Simulation summary

formula; space group; case; method; S (AMSET, ne = 10¹⁹ cm⁻³, T = 900 K) [uV/K]; peak n-type thermoelectric power factor S²σ at 900 K from AMSET [μW/(cm K²)]; n-type PF_max at 900 K (AMSET, best axis) [μW/(cm K²)]; AMSET n-type PF_best/PF_worst at 900 K and the optimal doping for the best axis; maximum n-type thermoelectric figure of merit at 900 K for an assumed κL
MgZn2Se3; Cmc21, No. 36; temperature: 900, bands: hse06, carriers: electrons, doping: 19; AMSET without the carriers' screening of phonons (r2SCAN's bands fitted to HSE06's, with spin-orbit coupling); -219; 4.5; 4.8; 1.1; 0.32
Cs4CdGa12Sb6P4; I-43m, No. 217; temperature: 900, bands: hse06, carriers: electrons, doping: 19; AMSET without the carriers' screening of phonons (r2SCAN's bands fitted to HSE06's, with spin-orbit coupling); -408; 63.9; 63.9; 1.0; 2.43